Simulation summary

Calculations on Ta₂Cu (I4/mmm, No. 139) with r2SCAN meta-GGA yield a cell volume V of 95.64 Å³ and a number of formula units Z of 2. Calculations on Hf₂SBr₂ (P6₃/mmc, No. 194) with r2SCAN+D4 yield a cell volume V (Z = 2) of 214.7 Å³ and a volume per atom of 21.47 Å³.